Simulation summary

r2SCAN meta-GGA predicts that orthorhombic Gd2OSe2 (Pnma) has a θ_CW of -24 K.